Calculated properties

- zircon-type ScVO4 [I41/amd], Zr on Sc's site: HSE06 (remark: further charges may be stable) ZPL energy for hole capture by the 0 charge state 3.52 eV, lattice reorganization energy λ (h⁺ capture, initial q = 0) 1.19 eV, average phonon energy for hole capture in charge state 0 89 meV, lower bound on the Huang–Rhys factor S for hole capture in charge state 0 13.3, ΔEb (classical, nonradiative hole capture, q = 0) 1.13 eV, luminescence band maximum for radiative capture of a hole by the defect with charge 0 2.33 eV